- SrAgAl6 [P4/mmm, #123]: DFT (r2SCAN) convex hull distance ΔE_hull 23 meV/atom, cohesive energy (E_coh) 3.45 eV/atom, DOS at EF 0.31 per eV per atom, unrenormalized Sommerfeld coefficient γ0 5.92 mJ/(mol K²), mass density 3.59 g/cm³
- Y2PdPt3In2 [P3m1, #156]: DFT (r2SCAN) convex hull distance ΔE_hull 0.0 meV/atom, cohesive energy (E_coh) 5.31 eV/atom, DOS at EF 0.57 per eV per atom, unrenormalized Sommerfeld coefficient γ0 10.80 mJ/(mol K²), mass density 11.3 g/cm³, formation energy with SOC -1.009 eV/atom
- Cu3MnSe2S2 [C2, #5]: DFT (r2SCAN) convex hull distance ΔE_hull 40 meV/atom, cohesive energy (E_coh) 3.65 eV/atom, DOS at EF 0.53 per eV per atom, unrenormalized Sommerfeld coefficient γ0 10.00 mJ/(mol K²), mass density 5.01 g/cm³
- Sc4FeIr3 [I4/mmm, #139]: DFT (r2SCAN) convex hull distance ΔE_hull 48 meV/atom, cohesive energy (E_coh) 6.11 eV/atom, DOS at EF 0.24 per eV per atom, unrenormalized Sommerfeld coefficient γ0 4.56 mJ/(mol K²), mass density 10.16 g/cm³, formation energy with SOC -0.833 eV/atom
- Sc3CuSe [Cmcm, #63]: DFT (r2SCAN) convex hull distance ΔE_hull 87 meV/atom, cohesive energy (E_coh) 4.47 eV/atom, DOS at EF 0.57 per eV per atom, unrenormalized Sommerfeld coefficient γ0 6.75 mJ/(mol K²), mass density 4.42 g/cm³
- Ti4RhPd3 [P4/mmm, #123]: DFT (r2SCAN) convex hull distance ΔE_hull 31 meV/atom, cohesive energy (E_coh) 5.16 eV/atom, DOS at EF 0.85 per eV per atom, unrenormalized Sommerfeld coefficient γ0 16.08 mJ/(mol K²), mass density 8.33 g/cm³
- Rh3Pt3Zn2 [Pmmm, #47]: DFT (r2SCAN) convex hull distance ΔE_hull 59 meV/atom, cohesive energy (E_coh) 4.81 eV/atom, DOS at EF 0.70 per eV per atom, unrenormalized Sommerfeld coefficient γ0 13.20 mJ/(mol K²), mass density 14.96 g/cm³, formation energy with SOC -0.264 eV/atom
- Ni2InTe3 [P-3m1, #164]: r²SCAN+rVV10 convex hull distance ΔE_hull 16 meV/atom, cohesive energy (E_coh) 3.60 eV/atom, DOS at EF 0.40 per eV per atom, unrenormalized Sommerfeld coefficient γ0 5.70 mJ/(mol K²), mass density 7.59 g/cm³, formation energy with SOC -0.262 eV/atom
- Ba2Au7In [P-4m2]: DFT (r2SCAN) convex hull distance ΔE_hull 36 meV/atom, cohesive energy (E_coh) 3.59 eV/atom, DOS at EF 0.39 per eV per atom, unrenormalized Sommerfeld coefficient γ0 9.2 mJ/(mol K²), mass density 11.85 g/cm³, formation energy with SOC -0.545 eV/atom
- SrNi2Ge [Pmmn, #59]: DFT (r2SCAN) convex hull distance ΔE_hull 0.0 meV/atom, cohesive energy (E_coh) 4.16 eV/atom, DOS at EF 0.35 per eV per atom, unrenormalized Sommerfeld coefficient γ0 3.36 mJ/(mol K²), mass density 6.05 g/cm³
- ScZrFeGe2 [C2/m, #12]: DFT (r2SCAN) convex hull distance ΔE_hull 47 meV/atom, cohesive energy (E_coh) 5.11 eV/atom, DOS at EF 0.36 per eV per atom, unrenormalized Sommerfeld coefficient γ0 4.20 mJ/(mol K²), mass density 6.48 g/cm³
- BiSn2Te3 [Immm, #71]: r²SCAN+rVV10 convex hull distance ΔE_hull 77 meV/atom, cohesive energy (E_coh) 3.02 eV/atom, DOS at EF 0.39 per eV per atom, unrenormalized Sommerfeld coefficient γ0 5.52 mJ/(mol K²), mass density 7.17 g/cm³, formation energy with SOC -0.193 eV/atom
- CuPd2F11 [Ibam, #72]: r²SCAN+rVV10 convex hull distance ΔE_hull 137 meV/atom, cohesive energy (E_coh) 2.97 eV/atom, DOS at EF 0.72 per eV per atom, unrenormalized Sommerfeld coefficient γ0 23.9 mJ/(mol K²), mass density 3.85 g/cm³
- La2Rh5Sb2 [P4/mmm]: DFT (r2SCAN) convex hull distance ΔE_hull 148 meV/atom, cohesive energy (E_coh) 5.11 eV/atom, DOS at EF 0.43 per eV per atom, unrenormalized Sommerfeld coefficient γ0 9.09 mJ/(mol K²), mass density 9.41 g/cm³, formation energy with SOC -0.641 eV/atom
- La2Sc3Si4 [Pnma, #62]: DFT (r2SCAN) convex hull distance ΔE_hull 0.0 meV/atom, cohesive energy (E_coh) 5.13 eV/atom, DOS at EF 0.78 per eV per atom, unrenormalized Sommerfeld coefficient γ0 16.56 mJ/(mol K²), mass density 4.36 g/cm³
- ScGaGe [Cmcm, #63]: DFT (r2SCAN) convex hull distance ΔE_hull 68 meV/atom, cohesive energy (E_coh) 4.14 eV/atom, DOS at EF 0.51 per eV per atom, unrenormalized Sommerfeld coefficient γ0 3.57 mJ/(mol K²), mass density 5.70 g/cm³
- Pd5TeSe12 [C2/m]: r²SCAN+rVV10 convex hull distance ΔE_hull 31 meV/atom, cohesive energy (E_coh) 3.42 eV/atom, DOS at EF 0.16 per eV per atom, unrenormalized Sommerfeld coefficient γ0 6.7 mJ/(mol K²), mass density 6.84 g/cm³, formation energy with SOC -0.238 eV/atom
- TaNi6Al [P63/mmc, #194]: DFT (r2SCAN) convex hull distance ΔE_hull 9 meV/atom, cohesive energy (E_coh) 5.34 eV/atom, DOS at EF 0.15 per eV per atom, unrenormalized Sommerfeld coefficient γ0 2.88 mJ/(mol K²), mass density 10.16 g/cm³, formation energy with SOC -0.406 eV/atom
- Zr2Rh3Al9 [C2/c, #15]: DFT (r2SCAN) convex hull distance ΔE_hull 0.0 meV/atom, cohesive energy (E_coh) 5.15 eV/atom, DOS at EF 0.14 per eV per atom, unrenormalized Sommerfeld coefficient γ0 4.6 mJ/(mol K²), mass density 5.55 g/cm³
- TaFeB4 [P6/mmm, #191]: DFT (r2SCAN) convex hull distance ΔE_hull 133 meV/atom, cohesive energy (E_coh) 6.59 eV/atom, DOS at EF 0.20 per eV per atom, unrenormalized Sommerfeld coefficient γ0 2.82 mJ/(mol K²), mass density 9.07 g/cm³, formation energy with SOC -0.356 eV/atom
- MgNbGe [P4/nmm]: DFT (r2SCAN) convex hull distance ΔE_hull 75 meV/atom, cohesive energy (E_coh) 4.37 eV/atom, DOS at EF 0.37 per eV per atom, unrenormalized Sommerfeld coefficient γ0 2.58 mJ/(mol K²), mass density 5.63 g/cm³
- TiNi7 [P-6m2, #187]: DFT (r2SCAN) convex hull distance ΔE_hull 87 meV/atom, cohesive energy (E_coh) 4.80 eV/atom, DOS at EF 1.48 per eV per atom, unrenormalized Sommerfeld coefficient γ0 27.84 mJ/(mol K²), mass density 8.68 g/cm³
- LaRhSn2 [Cmcm]: DFT (r2SCAN) convex hull distance ΔE_hull 0.0 meV/atom, cohesive energy (E_coh) 4.82 eV/atom, DOS at EF 0.45 per eV per atom, unrenormalized Sommerfeld coefficient γ0 4.20 mJ/(mol K²), mass density 8.17 g/cm³, formation energy with SOC -0.844 eV/atom
- La3Ir7Zn2 [R-3m, #166]: DFT (r2SCAN) convex hull distance ΔE_hull 0.0 meV/atom, cohesive energy (E_coh) 6.07 eV/atom, DOS at EF 0.39 per eV per atom, unrenormalized Sommerfeld coefficient γ0 11.0 mJ/(mol K²), mass density 14.39 g/cm³, formation energy with SOC -0.678 eV/atom